Formula; Symmetry; Theory; Remark; Result
Zr₂HfGeO₈; P4̄2m; DFT (r2SCAN); -; "lowest optical phonon at the zone centre (negative if imaginary) 120.4 cm⁻¹; mean electronic relative permittivity 4.754; long-wavelength refractive index (mean over directions) 2.180; birefringence (extraordinary less ordinary index) -0.009"
BaBPO₅; P3₂21; DFT (r2SCAN); -; bulk modulus 89 GPa
amorphous Hf-Si-La-O (cation ratio Hf:Si:La = 58:24:18); -; r2SCAN+rVV10; a learned potential made the glass; "mean Born charge (Hf) 4.83 e; mean Born charge (La) 4.19 e; mean Born charge (O) -2.30 e; mean Born charge (Si) 3.44 e"
Cr₅Te₄Se₄; C2/m; DFT (r2SCAN); -; "elastic constant (C44) 31.8 GPa; elastic constant (C55) 26.4 GPa; elastic constant (C66) 31.4 GPa; elastic constant (C15) -2.6 GPa; elastic constant (C25) 0.1 GPa; elastic constant (C35) 3.3 GPa"